First-principles data

Formula  Symmetry  Method  Optical constant k of the film at 365 nm  Thin-film refractive index (n) at λ = 365 nm
orthorhombic Ru2Te5  Pbcn  r²SCAN+rVV10, with independent particles  3.26  3.52
rutile vanadium dioxide  -  r²SCAN, with independent particles  1.01  3.00
ScAlGe  Cmcm  r²SCAN, with independent particles  2.79  2.88
tetragonal NbWGeSi3  P4mm  r²SCAN, with independent particles  2.62  3.95